Computed values

Sn2PbPo3 [Immm] was studied in r²SCAN+rVV10, where its Pb 6s orbital occupancy per atom equals 1.9, its centre of gravity of the occupied Pb 6s states with respect to the Fermi energy equals -8.37 eV, its Pb 6p orbital occupancy per atom equals 1.9, its centre of gravity of the occupied Pb 6p states with respect to the Fermi energy equals -3.29 eV, its Sn 5s orbital occupancy per atom equals 1.9 and its centre of gravity of the occupied Sn 5s states with respect to the Fermi energy equals -6.58 eV.
Within r²SCAN+U, weberite-type FeZnAg2F7 is found to have a √⟨u_a²⟩ of Fe at 298 K of 0.077 angstrom, a Fe rms displacement from equilibrium along b, ⟨u_b²⟩^(1/2), at 298 K of 0.084 angstrom, a square root of the c-axis mean-square displacement (MSD) of Fe at 298 K of 0.095 angstrom, a √⟨u_a²⟩ of F at 298 K of 0.132 angstrom, a F rms displacement from equilibrium along b, ⟨u_b²⟩^(1/2), at 298 K of 0.149 angstrom and a square root of the c-axis mean-square displacement (MSD) of F at 298 K of 0.150 angstrom.
Within r²SCAN+rVV10 shifted to the HSE06 gap, PaZn2I8 [C2/m] is found to have a direct optical absorption onset E_onset at 1 μm⁻¹ of 3.99 eV, a calculated excess of the optical onset over the energy gap of 0.82 eV, a direct optical absorption onset E_onset at 10 μm⁻¹ of 5.15 eV, a direct optical absorption coefficient α at λ = 589 nm of 0.00 per μm and an ideal solar cell efficiency η (thickness L = 0.5 μm, direct absorption) of 0.0 %.
Within GGA-PBEsol, Ag2Ti [Cmmm] is found to have a magnetic moment of 0.49 μB per atom.
CH5Br3SZn [P1] was studied in r²SCAN+rVV10, where its cell volume per atom equals 17.8 Å³/atom.
An Y-on-Ga antisite in Ga4Y2Sr6O15 [C2] (4c position, (x, y, z) = (0.01, 0.51, 0.23), growth chemical potentials minimizing the defect's E_form) was studied in r²SCAN with HSE06 band edges, where its defect formation energy at the valence band maximum (q = +2) equals -1.08 eV, its defect formation energy at the valence band maximum (q = +1) equals -0.59 eV, its defect formation energy at the valence band maximum (q = 0) equals 0.82 eV, its defect formation energy at the valence band maximum (q = -1) equals 6.36 eV and its defect formation energy at the valence band maximum (q = -2) equals 10.12 eV.
Al7Ir4Mg3 [C2/m] was studied in r²SCAN, where its shear modulus μ equals 55.0 GPa, its E-modulus equals 145 GPa, its Poisson's ratio σ equals 0.31, its theoretical density equals 7.40 g cm⁻³, its inverse volume compressibility equals 127 GPa and its universal anisotropy index A^U equals 1.4.
Ta on Zr's site next to a vacancy of Zr in monoclinic ZrO2 [P21/c] was studied in HSE (remark: the host may rearrange around Ta_Zr–v_Zr(+1); the host may rearrange around v_Zr(0); v_Zr can rearrange into a lower defect), where its binding energy Eb (positive = bound) for (Ta(Zr)–v(Zr))^+1 formed from Ta(Zr)^+1 + v(Zr)^0 equals 0.22 eV.
AlHfFe2 [P4/mmm] was studied in r²SCAN, where its DOS at the Fermi level (SOC included) equals 0.75 per eV per atom and its cohesive energy with SOC equals 4.89 eV atom⁻¹.
CuGeAsTe [R3m] was studied in r²SCAN, where its a-axis resistivity at 300 K equals 44 μΩ cm and its resistivity parallel to c at 300 K equals 69 μΩ cm.
Co2ThGe2 [I4/mmm] was studied in r²SCAN + SOC, where its spin magnetisation equals 0.24 T.
Within LDA, sodium hexafluorotantalate [Fm-3m] is found to have a νH of 0.352.
Within LDA, Pb2SnSTe2 [P3m1] (+0.8% biaxial strain in the (0001) plane) is found to have a frequency of the lowest Γ-point optical mode (negative values denote imaginary frequencies) of -36.47 cm⁻¹.
Sc3CuO6 [Ibca] was studied in r²SCAN, where its formation energy per atom equals -2.98 eV atom⁻¹.
Within r²SCAN, Zn4Cu2Ni5 [P-1] is found to have a Cu–Zn nearest-neighbor distance of 2.46 angstrom, a Ni–Zn nearest-neighbor distance of 2.48 angstrom and a Ni–Cu nearest-neighbor distance of 2.50 angstrom.
Within r²SCAN, a configurationally random alloy of Ca0.875Sr0.125SnO3 [Pnma] is found to have a mixing energy of 4.8 meV/atom, a regular solution parameter Ω of 0.219 eV per shared site, a theoretical density of 5.66 g cm⁻³ and a V/V_Vegard − 1 of 0.1 %.
Within r²SCAN+rVV10, magnesium thioaluminate [R-3m] (calculated at 600 K) is found to have a median speed of the phonons responsible for heat conduction along the hardest heat-flow direction of 2.3 km s⁻¹ and a median relaxation time τ of the heat carriers in the most thermally resistive direction of 120 ps.
Within r²SCAN+SOC, Sc2TeS [R3m] (+2% biaxial strain in the (11-20) plane) is found to have a cell volume per atom of 21.7 Å³/atom.
AgRb6F12 [R-3] was studied in r²SCAN, where its magnetic moment equals 0.05 μB per atom.
ZnPtMgY [F-43m] was studied in r²SCAN, where its plasma energy ħω_p equals 6.02 eV, its rms electron group velocity at EF equals 7.32 ×10⁵ m/s and its interconnect figure of merit ρλ equals 10.2 ×10⁻¹⁶ Ω m².
Zn2Cd2LaBa [P-3m1] was studied in GGA-PBEsol, where its frequency of the lowest Γ-point optical mode (negative values denote imaginary frequencies) equals 49.60 cm⁻¹, its phonon-limited basal-plane resistivity at 300 K equals 62.96 μΩ cm, its phonon-limited resistivity along the c axis at 300 K equals 268.0 μΩ cm, its λe-ph equals 0.949 and its conduction-electron mean free path at 300 K equals 2.579 nm.
InTa4S8 [P63/mmc] was studied in r²SCAN, where its imaginary part of the interband dielectric function at 0.5 eV equals 18, its imaginary part of the interband dielectric function at 0.75 eV equals 3.9, its imaginary part of the interband dielectric function at 1 eV equals 2.4, its imaginary part of the interband dielectric function at 1.25 eV equals 2.2, its imaginary part of the interband dielectric function at 1.5 eV equals 0.78 and its imaginary part of the interband dielectric function at 2 eV equals 0.66.
GaMg7 [P-6m2] was studied in r²SCAN, where its cell volume per atom equals 21.8 Å³/atom.
C9H13ClCuN2O3 [P21] was studied in r²SCAN+rVV10, where its N 2p orbital occupancy per atom equals 3.7, its DOS-weighted average of E − E_VBM over occupied N 2p states equals -4.83 eV, its H 1s orbital occupancy per atom equals 0.6, its DOS-weighted average of E − E_VBM over occupied H 1s states equals -6.26 eV, its Cu 3d orbital occupancy per atom equals 9.3 and its DOS-weighted average of E − E_VBM over occupied Cu 3d states equals -2.27 eV.